Rb2O2H2SeCl4 (space group Cmc21, #36)
functional: r2SCAN meta-GGA
total-energy difference E(nonpolar reference) − E(polar): 139 meV atom⁻¹